Simulation summary

| Crystal | Space group | Case | Theory | Remark | Result |
|---|---|---|---|---|---|
| a-Si10B75N15 (ρ = 2.356 g/cm³) | - | - | r2SCAN+rVV10 | a learned potential made the glass; this method failed its lab check; its conductivities tend to be low | Allen-Feldman thermal conductivity (100 K) 0.435 W/(m K); Allen-Feldman thermal conductivity (150 K) 0.727 W/(m K); Allen-Feldman thermal conductivity (200 K) 0.968 W/(m K); Allen-Feldman thermal conductivity (250 K) 1.15 W/(m K); Allen-Feldman thermal conductivity (400 K) 1.48 W/(m K); Allen-Feldman thermal conductivity (500 K) 1.59 W/(m K) |
| Ba2WS5 | I4mm | - | r2SCAN + SOC | The undoped crystal's own electrons and holes change the coefficient by 10 μV/K or more up to 10¹⁸ per cm³ at 600 K and up to 10¹⁹ at 900 K, and the second set's often at heavier doping and lower temperature too. Those values hang on the gap, and on giving electrons and holes the same relaxation time. r2SCAN usually makes a gap too narrow. HSE06 gives these bands a gap of 1.20 eV | undoped Seebeck coefficient (a, 600 K) 35 μV/K; undoped Seebeck coefficient (a, 900 K) 23 μV/K; undoped Seebeck coefficient (c, 600 K) -151 μV/K; undoped Seebeck coefficient (c, 900 K) -137 μV/K |
| amorphous Ge19Te81 | - | - | r2SCAN+rVV10 | a learned potential made the glass | density 5.50 g/cm³ |
| Ca2HfZrN4 | P2/m | calculated at 600 K | r²SCAN | - | lattice thermal conductivity within one 100 nm grain (a) 3.9 W/(m K); lattice thermal conductivity within one 100 nm grain (b) 4.7 W/(m K); lattice thermal conductivity within one 100 nm grain (c) 2.4 W/(m K) |
| monoclinic BaBiO3 | C2/m | neutral vacancy on the O sublattice (V_O), Wyckoff position 4i (0.26, 0, 0.19), O-rich limit | r²SCAN | - | unrelaxed formation energy 2.73 eV; change of net moment 0.0 μB |
| Sr2AgF6 | Cmce | - | r²SCAN | - | Curie Weiss temperature 1.8 K |
| CsLiRhF6 | P312 | - | r²SCAN | - | electrons per atom (filled shells, Cs 5p) 6.0; band centre from the valence band top (filled shells, Cs 5p) -5.99 eV; electrons per atom (filled shells, Rh 4d) 6.6; band centre from the valence band top (filled shells, Rh 4d) -3.26 eV; electrons per atom (filled shells, F 2p) 5.6; band centre from the valence band top (filled shells, F 2p) -3.61 eV |
| hexagonal ZnTe | P63mc | +2.25% [0001]/[1-100] shear strain | BEEF-vdW | - | energy relative to the unstrained cell 0.828 meV/atom; shear stress 0.389 GPa |